Compound; Symmetry; Functional; Unit cell volume [Å³]; Number of atoms in the cell
NbCo2B2; Fmmm, No. 69; r²SCAN-L; 192.2; 20